## In5P3As2 in C2
DFT-PBEsol results
unit cell volume: 529.1 Å³
number of formula units Z: 2
volume per atom: 26.45 Å³

## trigonal SnBi2Sb2 in P-3m1, no. 164
DFT-r2SCAN results
volume of the conventional unit cell: 495.3 Å³
number of atoms in the cell: 15

## YPd3Au4 in Immm
DFT-PBEsol results
conventional cell volume (Z = 2): 270.1 Å³

## monoclinic Pb2LuSbO6 in C2/m, no. 12
DFT-r2SCAN results
unit-cell volume: 280.0 Å³
number of formula units Z: 2
volume per atom: 14.00 Å³